At the r2SCAN+U level, CaVO₂ [R3̄m] shows a net magnetization μ₀M with unconstrained spin directions of 0.00 T and an energy of the FM state above the lowest magnetic order (collinear or noncollinear) of 136 meV per magnetic atom.